Crystal; Symmetry; System; Theory; Remark; Result
Ti4GeN2; Cmcm; -; r²SCAN; -; "modulus of rigidity 115 GPa; modulus of elasticity 289 GPa"
HfMoO₅; #15; -; r²SCAN; -; volume 16.2 Å^3/atom
Be₂TeSe; #122; missing Te atom; DD-RSH-CAM; -; "(2+/+) double donor level above the valence band 1.78 eV; (2+/+) double donor level below the conduction band 1.49 eV; (+/0) donor level above the valence band 1.99 eV; (+/0) donor level below the conduction band 1.29 eV; (0/2-) transition level above the valence band 2.67 eV; (0/2-) transition level below the conduction band 0.60 eV"
Ba2In2O5; Pmm2; -; r²SCAN shifted to the HSE06 gap; -; "calculated absorption onset energy minus bandgap 1.24 eV; direct optical absorption onset E_onset at 10 μm⁻¹ 3.75 eV; direct absorption coefficient at 589 nm 0.00 per μm; η_max of an ideal 0.5 μm thick solar cell (direct transitions only) 2.9 %"
In₂Mo₂O₇(SeO₃)₂·H₂O; #15; -; r²SCAN; -; ΔHf -1.56 eV/atom
In₆PBi₂Sb₃; #8; -; r²SCAN; -; density of states N(E) averaged over approximately EF ± 0.4 eV 0.075 states/eV per atom
MoSeS; P-3m1; interstitial H; DD-RSH-CAM; -; "(+/0) donor level above the valence band 0.97 eV; (+/0) donor level below the conduction band 0.30 eV"
Ba₂ZrMoO₆; #8; -; r²SCAN+U; -; B0 167 GPa
YAgSe₂; #19; missing Ag atom; HSE06; -; "(0/-) acceptor level above the valence band 0.03 eV; (0/-) acceptor level below the conduction band 2.03 eV"
Cs₂LiVS₄; #70; -; r²SCAN+SOC; -; "undoped electrical conductivity over relaxation time along the a axis at 900 K 0.00013 ×10¹⁸ per Ω m s; σb/τ (undoped, 900 K) 5.7e-05 ×10¹⁸ per Ω m s"
film of monoclinic NbAs₂(20-1) on tetragonal InGaP₂(100) [zincblende (110)]; -; -; r²SCAN+rVV10; this method failed a lab check: work of separation; ideal work of separation 1.04 J/m²
CaAgFeF₆; #102; -; r²SCAN+U; -; "mean atoms-in-molecules (AIM) charge on Ag 0.81 e; mean atoms-in-molecules (AIM) charge on Ca 1.70 e; mean atoms-in-molecules (AIM) charge on Fe 2.15 e; mean atoms-in-molecules (AIM) charge on F -0.78 e"